First-principles data

formula  symmetry  functional  result
orthorhombic HfAsTe  Immm  r²SCAN, harmonic  high-to-low edge ratio of the lowest-lying vibrational band gap at the r2SCAN level (1 if no gap opens) 1; ZPVE (r²SCAN) 26.1 meV per atom; harmonic vibrational entropy at 298 K from r2SCAN 109.2 J/(mol K)
hexagonal Hf₅ZnSb₃  P6₃/mcm  a learned potential, harmonic, at constant volume, without any electrons' part, on a structure that the potential relaxed and DFT didn't  MLIP harmonic CV(298 K) 216.0 J/(mol K)